Crystal	Space group	System	Theory	Result
hexagonal YCuSi	P6₃/mmc, hexagonal	wavelength: 633, thickness: 10	r2SCAN meta-GGA	minimum plasma frequency over polarization directions 2.14 eV; optical reflectivity at a wavelength of 633 nm 61 %; localised surface plasmon Q factor (−ε_1/ε_2) for 633 nm light 0.63; perceptual lightness L* 74; redness (a*) 9; yellowness (b*) 22
cubic Li₃Sn	Fm-3m, cubic	-	r2SCAN meta-GGA	minimum plasma frequency over polarization directions 5.86 eV; fraction of incident solar radiation absorbed by a flat surface 33 %; localised surface plasmon Q factor (−ε_1/ε_2) for 800 nm light 6.02; optical reflectivity at a wavelength of 800 nm 91 %; T_vis (daylight, 10 nm thick film) 90 %; difference in reflectivity between polarization directions at a wavelength of 800 nm 0 points
orthorhombic SrTe₃	Cmcm, orthorhombic	-	r²SCAN+rVV10	minimum plasma frequency over polarization directions 0.95 eV; fraction of incident solar radiation absorbed by a flat surface 32 %; localised surface plasmon Q factor (−ε_1/ε_2) for 555 nm light 3.21; optical reflectivity at a wavelength of 555 nm 68 %; difference in reflectivity between polarization directions at a wavelength of 555 nm 74 points
tetragonal SrNi₂Sb₂	I4/mmm, tetragonal	-	r²SCAN+rVV10	minimum plasma frequency over polarization directions 4.39 eV; fraction of incident solar radiation absorbed by a flat surface 48 %; localised surface plasmon Q factor (−ε_1/ε_2) for 532 nm light 0.12; optical reflectivity at a wavelength of 532 nm 46 %; T_vis (daylight, 10 nm thick film) 39 %; difference in reflectivity between polarization directions at a wavelength of 532 nm 4 points
ScTiN2	R-3m	-	r2SCAN meta-GGA	minimum plasma frequency over polarization directions 5.62 eV; fraction of incident solar radiation absorbed by a flat surface 46 %; T_vis (daylight, 200 nm thick film) 1 %; ratio of the second-largest to the largest principal plasma energy 1
NaLi2Ge	Fm-3m	-	r2SCAN meta-GGA	minimum plasma frequency over polarization directions 4.93 eV; fraction of incident solar radiation absorbed by a flat surface 43 %; localised surface plasmon Q factor (−ε_1/ε_2) for 633 nm light 1.07; optical reflectivity at a wavelength of 633 nm 49 %; T_vis (daylight, 10 nm thick film) 88 %; difference in reflectivity between polarization directions at a wavelength of 633 nm 0 points
BaMg2IrH8	R-3m	-	r²SCAN+rVV10	minimum plasma frequency over polarization directions 2.75 eV; fraction of incident solar radiation absorbed by a flat surface 67 %; localised surface plasmon Q factor (−ε_1/ε_2) for 633 nm light 0.56; optical reflectivity at a wavelength of 633 nm 41 %; T_vis (daylight, 10 nm thick film) 85 %; difference in reflectivity between polarization directions at a wavelength of 633 nm 45 points
hexagonal Hg₂Ta₃S₆	P-6m2, hexagonal	-	r2SCAN meta-GGA	minimum plasma frequency over polarization directions 0.39 eV; fraction of incident solar radiation absorbed by a flat surface 65 %; localised surface plasmon Q factor (−ε_1/ε_2) for 633 nm light 0.00; optical reflectivity at a wavelength of 633 nm 32 %; T_vis (daylight, 10 nm thick film) 48 %
orthorhombic Cu₃Te₂Se	Cmcm, orthorhombic	-	r²SCAN+rVV10	minimum plasma frequency over polarization directions 1.23 eV; fraction of incident solar radiation absorbed by a flat surface 47 %; localised surface plasmon Q factor (−ε_1/ε_2) for 633 nm light 1.29; optical reflectivity at a wavelength of 633 nm 63 %
spinel copper cobalt sulfide	-	-	r2SCAN meta-GGA	minimum plasma frequency over polarization directions 2.53 eV; fraction of incident solar radiation absorbed by a flat surface 57 %; T_vis (daylight, 200 nm thick film) 0.0 %; ratio of the second-largest to the largest principal plasma energy 1
tetragonal Li₃MgPd₂Si₂	P-4m2, tetragonal	-	r2SCAN meta-GGA	minimum plasma frequency over polarization directions 6.78 eV; fraction of incident solar radiation absorbed by a flat surface 24 %; localised surface plasmon Q factor (−ε_1/ε_2) for 633 nm light 4.33; optical reflectivity at a wavelength of 633 nm 87 %; T_vis (daylight, 10 nm thick film) 78 %
rhombohedral TlTiS₂	R-3m, rhombohedral	wavelength: 633, thickness: 10	r2SCAN meta-GGA	minimum plasma frequency over polarization directions 1.21 eV; optical reflectivity at a wavelength of 633 nm 39 %; localised surface plasmon Q factor (−ε_1/ε_2) for 633 nm light 0.00; perceptual lightness L* 65; redness (a*) 2; yellowness (b*) 16
monoclinic niobium triselenide (NbSe₃)	P2₁/m, monoclinic	wavelength: 633, thickness: 10	r2SCAN meta-GGA	minimum plasma frequency over polarization directions 1.60 eV; ratio of the second-largest to the largest principal plasma energy 0.43; optical reflectivity at a wavelength of 633 nm 41 %; localised surface plasmon Q factor (−ε_1/ε_2) for 633 nm light 0.00; perceptual lightness L* 66; redness (a*) 9
tetragonal BaMgGeBi	I4/mmm, tetragonal	-	r²SCAN+rVV10	minimum plasma frequency over polarization directions 1.08 eV; fraction of incident solar radiation absorbed by a flat surface 43 %; localised surface plasmon Q factor (−ε_1/ε_2) for 555 nm light 0.00; optical reflectivity at a wavelength of 555 nm 23 %; difference in reflectivity between polarization directions at a wavelength of 555 nm 22 points
orthorhombic ordered LaIn₀.₂₅Al₀.₇₅	Amm2, orthorhombic	wavelength: 633, thickness: 10	r2SCAN meta-GGA	minimum plasma frequency over polarization directions 1.99 eV; optical reflectivity at a wavelength of 633 nm 60 %; localised surface plasmon Q factor (−ε_1/ε_2) for 633 nm light 0.14; perceptual lightness L* 82; redness (a*) 0.00; yellowness (b*) 0.00
trigonal zirconium(II) bromide (ZrBr₂)	P-3m1, trigonal	wavelength: 633, thickness: 10	DFT (PBE)	minimum plasma frequency over polarization directions 0.42 eV; lowest plasmon excitation energy 1.99 eV; width of the transparency window above the lowest plasmon 0.00 eV; bandwidth of hyperbolic dispersion 1.53 eV
tetragonal ScAu₂	I4/mmm, tetragonal	wavelength: 633, thickness: 10	DFT (PBE)	minimum plasma frequency over polarization directions 4.17 eV; optical reflectivity at a wavelength of 633 nm 54 %; localised surface plasmon Q factor (−ε_1/ε_2) for 633 nm light 0.00; perceptual lightness L* 78; redness (a*) -3; yellowness (b*) 11
tetragonal BaCu₂P₂	I4/mmm, tetragonal	-	r²SCAN+rVV10	minimum plasma frequency over polarization directions 3.70 eV; fraction of incident solar radiation absorbed by a flat surface 48 %; localised surface plasmon Q factor (−ε_1/ε_2) for 633 nm light 0.00; optical reflectivity at a wavelength of 633 nm 25 %; T_vis (daylight, 10 nm thick film) 67 %; difference in reflectivity between polarization directions at a wavelength of 633 nm 33 points
hexagonal SrCuSi	P6₃/mmc, hexagonal	-	r2SCAN meta-GGA	minimum plasma frequency over polarization directions 1.00 eV; fraction of incident solar radiation absorbed by a flat surface 39 %; localised surface plasmon Q factor (−ε_1/ε_2) for 555 nm light 0.42; optical reflectivity at a wavelength of 555 nm 67 %; difference in reflectivity between polarization directions at a wavelength of 555 nm 39 points
PdAs3	Im-3	wavelength: 633, thickness: 10	DFT (PBEsol)	minimum plasma frequency over polarization directions 3.33 eV; ratio of the second-largest to the largest principal plasma energy 1; localised surface plasmon Q factor (−ε_1/ε_2) for 633 nm light 0.00; bandwidth of hyperbolic dispersion 0.00 eV; difference in reflectivity between polarization directions at a wavelength of 633 nm 0 points
rhombohedral NaHfS₂	R-3m, rhombohedral	-	r²SCAN+rVV10	minimum plasma frequency over polarization directions 1.46 eV; fraction of incident solar radiation absorbed by a flat surface 56 %; localised surface plasmon Q factor (−ε_1/ε_2) for 633 nm light 0.00; optical reflectivity at a wavelength of 633 nm 27 %
tetragonal In₂SbTe₂	I4/mmm, tetragonal	-	r2SCAN meta-GGA	minimum plasma frequency over polarization directions 4.47 eV; ratio of the second-largest to the largest principal plasma energy 1
trigonal Ca₄Hf₅N₈	P-3m1, trigonal	-	r²SCAN+rVV10	minimum plasma frequency over polarization directions 1.25 eV; fraction of incident solar radiation absorbed by a flat surface 51 %; localised surface plasmon Q factor (−ε_1/ε_2) for 633 nm light 0.33; optical reflectivity at a wavelength of 633 nm 34 %; T_vis (daylight, 10 nm thick film) 82 %; difference in reflectivity between polarization directions at a wavelength of 633 nm 5 points
CaTeBrF	P21/m	-	r²SCAN+rVV10	minimum plasma frequency over polarization directions 0.01 eV; fraction of incident solar radiation absorbed by a flat surface 66 %; localised surface plasmon Q factor (−ε_1/ε_2) for 1550 nm light 4.14; optical reflectivity at a wavelength of 1550 nm 65 %; difference in reflectivity between polarization directions at a wavelength of 1550 nm 81 points